First-principles data

Na2OP2Zr2 [I4/mmm] was studied in r2SCAN+rVV10, where its cell volume V (Z = 2) equals 274.5 Å³.
Li2NiO8W2 [P-1] was studied in r2SCAN+U, where its cell volume V (Z = 1) equals 134.0 Å³ and its volume per atom equals 10.31 Å³.
Within PET-OMat-S (machine-learned potential), FMoO4P [C2/c] (remark: doubtful: it relaxed to a cell whose proportions differ from the given one's by over 8%) is found to have a cell volume V of 391.4 Å³, a number of formula units Z of 4 and a volume per atom of 13.98 Å³.
SnO2 (tin(IV) oxide) [P3_221] was studied in PET-OMat-S (machine-learned potential), where its cell volume V (9 atoms) equals 162.1 Å³ and its volume per atom equals 18.01 Å³.